Compound  Space group  System  Functional  Result
Ta-Mo compound TaMo  P4/nmm  -  MS2  DOS within ~0.2 eV of EF 0.608 states/eV per atom; average Fermi velocity 7.042 10⁵ m/s
Ac₂O₂Te  I4/mmm  temperature: 300, bands: hse06, carriers: holes, doping: 19  r2SCAN's bands fitted to HSE06's (with spin-orbit coupling)  HSE06 band gap of the underlying bands, including spin–orbit coupling 2.63 eV
lanthanum bismuth iron oxide (LaBi₂FeO₆)  R3  neutral Fe-on-Bi antisite defect (Fe_Bi) (site 1 of 2), calculated in a cell of 30 atoms  DFT-PBEsol  net magnetic moment of the simulation cell (spin only) 20 μB; largest single-site spin moment (m_max) 3.942 μB
LiScCl3  Fddd  -  DFT (r2SCAN)  mean atomic volume 21.0 A^3/atom